DFT results

Calculations on VFeBi in F-43m with PBEsol (remark: doubtful) yield a mean electronic relative permittivity of 34.51 and a long-wavelength refractive index (mean over directions) of 5.874.